Calculated properties

rhombohedral SnPb2Si (space group R3m)
functional: hybrid DFT (HSE06)
unit cell volume (hexagonal axes): 814.6 Å³
number of atoms in the cell: 24
volume per atom: 33.94 Å³

tetragonal In5P4As (space group I-4)
functional: DFT-PBEsol
unit cell volume: 516.0 Å³
number of formula units Z: 2

monoclinic Ta2Te5 (space group C2/m)
functional: r2SCAN+rVV10
unit cell volume: 785.7 Å³
number of atoms in the cell: 28

hexagonal gadolinia (space group P-3m1)
functional: rigid-ion Morse (force field)
unit cell volume: 74.34 Å³
number of formula units Z: 1
volume per atom: 14.87 Å³

monoclinic Pd5As (space group C2/m)
functional: hybrid DFT (HSE06)
unit cell volume: 360.8 Å³
number of atoms in the cell: 24
volume per atom: 15.03 Å³

monoclinic Zn2Sc2S5 (space group Cc)
functional: r2SCAN+rVV10
unit cell volume: 2942 Å³
number of formula units Z: 16

rhombohedral Li3MgZn6Al2 (space group R3m)
functional: DFT-PBEsol
unit cell volume (hexagonal axes): 568.4 Å³
number of atoms in the cell: 36
volume per atom: 15.79 Å³

HfZr4C4 (space group I4/m)
functional: DFT (r2SCAN)
unit cell volume: 260.5 Å³
number of formula units Z: 2

Cr2FeGaN (space group P4/mmm)
functional: DFT (LDA)
unit cell volume (5 atoms): 51.37 Å³

cubic zinc telluride (space group F-43m)
functional: bond-order (force field)
unit cell volume: 219.1 Å³
number of formula units Z: 4
volume per atom: 27.39 Å³

Ba4BiSb (space group Cmmm)
functional: DFT-PBEsol
unit cell volume: 1063 Å³
number of formula units Z: 4
volume per atom: 44.30 Å³

Ba2NdBiO6 (space group P21/c)
functional: DFT (r2SCAN)
unit cell volume (20 atoms): 334.2 Å³

Sc2SbSe (space group P-6m2)
functional: DFT (LDA)
unit cell volume: 87.51 Å³
number of atoms in the cell: 4

orthorhombic MnFeInGa (space group Pmmm)
functional: HISS
remark: doubtful
unit cell volume (Z = 1): 67.35 Å³

tetragonal Fe3Co3Zn2C2 (space group P4mm)
functional: SevenNet-l3i5 (machine-learned potential)
unit cell volume (Z = 1): 106.3 Å³

perovskite SrVO3
functional: DFT-PBE
unit cell volume: 57.52 Å³
number of formula units Z: 1
volume per atom: 11.50 Å³

monoclinic Mg2Ta7H11 (space group Cm)
functional: DFT (r2SCAN)
unit cell volume: 379.6 Å³
number of formula units Z: 2

w-aluminum nitride
functional: DFT (LDA)
unit cell volume: 40.59 Å³
number of formula units Z: 2
volume per atom: 10.15 Å³

orthorhombic NaCaClBr2 (space group Cmcm)
functional: DFT-PBEsol
unit cell volume (Z = 4): 541.3 Å³
volume per atom: 27.07 Å³

tetragonal SrCaZr2O6 (space group P4/mmm)
functional: MACE-MPA-0 (machine-learned potential)
unit cell volume (10 atoms): 145.9 Å³
volume per atom: 14.59 Å³

cubic TaFe3 (space group Pm-3m)
functional: DFT-PBEsol
unit cell volume: 47.70 Å³
number of formula units Z: 1

rhombohedral Zn5S3SeTe (space group R3m)
functional: DFT-PBE
unit cell volume (hexagonal axes): 693.6 Å³
number of formula units Z: 3

CdIn2S4 (space group I4/m)
functional: DFT-PBEsol
unit cell volume (14 atoms): 351.6 Å³

LuBiTe (space group P4/nmm)
functional: rev-vdW-DF2
unit cell volume (6 atoms): 171.6 Å³

TiSi (space group Cmmm)
functional: PET-OMAD-S (machine-learned potential)
unit cell volume: 56.37 Å³
number of atoms in the cell: 4
volume per atom: 14.09 Å³

rock salt tin(II) telluride
functional: DFT (r2SCAN)
unit cell volume (Z = 4): 257.5 Å³

monoclinic Ba3Pd3Zn (space group C2/m)
functional: DFT (r2SCAN)
unit cell volume (Z = 4): 790.4 Å³

fluorite-type magnesium fluoride (space group Fm-3m)
functional: DFT-PBEsol
unit cell volume (12 atoms): 120.3 Å³
volume per atom: 10.03 Å³

orthorhombic FeSb(P2O7)2 (space group Pna21)
functional: r2SCAN+U
unit cell volume: 992.8 Å³
number of atoms in the cell: 80

VRu5Ir2 (space group Amm2)
functional: DFT (r2SCAN)
unit cell volume (16 atoms): 217.3 Å³

V6W5Mo (space group Immm)
functional: DFT (r2SCAN)
unit cell volume: 345.4 Å³
number of formula units Z: 2

Ti3NiSi8 (space group Pm-3m)
functional: LAK
unit cell volume: 201.2 Å³
number of formula units Z: 1